Compound & Symmetry & Theory & Result \\
\hline
Gd₄Se₃S₄ & C2/m & r²SCAN+rVV10 & unit cell volume 573.1 Å³; number of formula units Z 2 \\
KZnAs & P63mc & DFT-PBEsol & unit cell volume (Z = 2) 171.5 Å³ \\
Al₆TiZr & P4/mmm & AM05 & unit cell volume 129.0 Å³; number of atoms in the cell 8; volume per atom 16.12 Å³ \\
YSeF & P4/nmm & DFT-r2SCAN & unit cell volume (Z = 2) 127.2 Å³; volume per atom 21.20 Å³ \\
CaI₂ & P3̄m1 & DFT-PBE & unit cell volume 140.7 Å³; number of atoms in the cell 3; volume per atom 46.91 Å³ \\
Sc3GaN4 & C2/m & DFT-PBEsol & unit cell volume (16 atoms) 172.1 Å³ \\
GaAl₃In₄P₆As₂ & Pm & GFN1-xTB (tight binding) & unit cell volume 384.7 Å³; number of atoms in the cell 16 \\
Ge₄SSeTe₂ & Pm & rVV10 & unit cell volume 216.7 Å³; number of formula units Z 1 \\